First-principles data

cobalt iridium boride (Co15Ir8B6) (#225), (111) slab
functional: RPBE
N adsorption energy (RPBE): -0.41 eV
O adsorption energy (RPBE): -0.19 eV
nitrogen adsorption energy minus oxygen adsorption energy calculated with the RPBE functional: -0.22 eV